crystal; symmetry; functional; remark; result
Sn₂MoHfS₈; C2/m, monoclinic; PBEsol; -; volume of the conventional unit cell (Z = 2) 534.1 Å³
Al₃Cu₃Ni; R3m, rhombohedral; EAM (force field); doubtful: it relaxed to a cell whose proportions differ from the given one's by over 8%; volume of the conventional unit cell (hexagonal axes, 21 atoms) 292.2 Å³
Mg₁₁As₄Se₅; I4̄m2, tetragonal; r2SCAN; -; "volume of the conventional unit cell 1002 Å³; number of atoms in the cell 40; volume per atom 25.06 Å³"
TiPuF₇; P2₁, monoclinic; r²SCAN+U; -; "volume of the conventional unit cell 274.9 Å³; number of formula units Z 2"
Co₂YGeAs; Fmm2, orthorhombic; PBEsol; -; "volume of the conventional unit cell 305.7 Å³; number of formula units Z 4"
berlinite AlPO4; P3121; SevenNet-l3i5 (machine-learned potential); -; "volume of the conventional unit cell 248.2 Å³; number of atoms in the cell 18; volume per atom 13.79 Å³"
SrAu4Bi4; I4/m; PET-OMat-S (machine-learned potential); -; "volume of the conventional unit cell 509.9 Å³; number of formula units Z 2"
AlGaIn₂SiTe₄; P1, triclinic; r2SCAN; -; "volume of the conventional unit cell 288.2 Å³; number of atoms in the cell 9"
SiTa; I4̄m2, tetragonal; PBE; -; "volume of the conventional unit cell (Z = 2) 67.73 Å³; volume per atom 16.93 Å³"
NiK₃O₂; I4/mmm, tetragonal; r2SCAN; -; "volume of the conventional unit cell 252.6 Å³; number of formula units Z 2"
CuLaF₄; P4/mmm, tetragonal; WC; -; "volume of the conventional unit cell 85.36 Å³; number of atoms in the cell 6"
Cu₂O; Fd3̄m, cubic; rigid-ion Morse (force field); -; "volume of the conventional unit cell (Z = 8) 627.6 Å³; volume per atom 26.15 Å³"